Computed values

ordered In0.6Al0.4As0.2Sb0.8 (R3m) / PET-OMat-S (machine-learned potential) (remark: without LO-TO splitting) / highest-frequency Γ mode without LO–TO splitting 335 cm⁻¹
Sr2Pd4As3 (I-4m2) / PET-OMat-S (machine-learned potential) (remark: without LO-TO splitting) / highest-frequency Γ mode without LO–TO splitting 241 cm⁻¹
ordered BiOCl0.5Br0.5, two-dimensional structure / LDA (remark: without LO-TO splitting) / highest-frequency Γ mode without LO–TO splitting 546 cm⁻¹
ordered In0.5Ga0.5PO4 (C2) / PBEsol (remark: without LO-TO splitting) / highest-frequency Γ mode without LO–TO splitting 1139 cm⁻¹
FeRhCoSi (F-43m), +1% uniaxial strain along [001] / PBEsol (remark: without LO-TO splitting) / highest-frequency Γ mode without LO–TO splitting 293 cm⁻¹
Sc4CNO2 (I4/mmm) / PBEsol (remark: without LO-TO splitting) / highest-frequency Γ mode without LO–TO splitting 562 cm⁻¹
SrAg2CuF6 (P2_1/c) / r2SCAN (remark: has imaginary modes; without LO-TO splitting) / highest-frequency Γ mode without LO–TO splitting 471 cm⁻¹
CrFe6Ge6 (P6/mmm) / PET-OMat-S (machine-learned potential) (remark: without LO-TO splitting) / highest-frequency Γ mode without LO–TO splitting 339 cm⁻¹
SrSn2As2 (R-3m) / PBEsol (remark: without LO-TO splitting) / highest-frequency Γ mode without LO–TO splitting 188 cm⁻¹
Cs2NaRhF6 (Fm-3m), +1.5% biaxial strain in the (001) plane / r2SCAN (remark: without LO-TO splitting) / highest-frequency Γ mode without LO–TO splitting 507 cm⁻¹
lithium dysprosium tungstate (LiDyW2O8) (P2/c) / r2SCAN (remark: has imaginary modes; without LO-TO splitting) / highest-frequency Γ mode without LO–TO splitting 922 cm⁻¹
Al4N3P (P3m1) / MACE-MPA-0 (machine-learned potential) (remark: without LO-TO splitting) / highest-frequency Γ mode without LO–TO splitting 747 cm⁻¹